Al5C3N (P63mc, #186)
functional: DFT-r2SCAN
sum of the elastic compliance constants s11 and s12 at 0 K: 2.26 1/TPa
elastic compliance S13 at 0 K: -0.35 1/TPa
elastic compliance S33 at 0 K: 2.71 1/TPa

chalcopyrite cadmium tin diarsenide (I-42d, #122)
functional: r2SCAN+rVV10
sum of the elastic compliance constants s11 and s12 at 0 K: 14.6 1/TPa
elastic compliance S13 at 0 K: -8.87 1/TPa
elastic compliance S33 at 0 K: 23.8 1/TPa

CuInTe2 (copper indium ditelluride) (I-42d, #122)
functional: r2SCAN+rVV10
sum of the elastic compliance constants s11 and s12 at 0 K: 16.6 1/TPa
elastic compliance S13 at 0 K: -10.2 1/TPa
elastic compliance S33 at 0 K: 27.2 1/TPa

ordered Mg0.125Zn0.875O (P3m1, #156)
functional: DFT-r2SCAN
sum of the elastic compliance constants s11 and s12 at 0 K: 4.58 1/TPa
elastic compliance S13 at 0 K: -2.32 1/TPa
elastic compliance S33 at 0 K: 7.12 1/TPa